Simulation summary

* La(CO3)(OH) in P212121: r2SCAN quadrupole coupling size (H) 0.275 MHz, highest NQR line (H) 0.208 MHz, field gradient Vzz (C) 3.01 ×10²¹ V/m², field gradient's asymmetry (C) 0.08